Simulation summary

When Al2Ga2PAs3 (F-43m) is calculated with BEEF-vdW, the cell volume V is 1479 Å³ and the number of atoms in the cell is 64. We ran DFT (PBEsol) on tetragonal Ag₂CuIn (P4/mmm, No. 123) and found that its cell volume V is 65.75 Å³ and its number of atoms in the cell is 4. When monoclinic PbCdSe₂ (Cm, No. 8) is calculated with rev-vdW-DF2, the cell volume V (8 atoms) is 219.9 Å³ and the volume per atom is 27.48 Å³. When cubic AlN (F4̄3m, No. 216) is calculated with DFT (r2SCAN), the cell volume V is 83.92 Å³, the number of atoms in the cell is 8 and the volume per atom is 10.49 Å³.